Calculated properties

Ba1 Ca1 S4 Sr2 in Cmmm, #65, -3% (001) biaxial strain by PBEsol+D3 → computed energy band gap 1.89 eV